* Zn4SSe3 in P-4m2: Stillinger-Weber (force field) unit cell volume (8 atoms) 176.8 Å³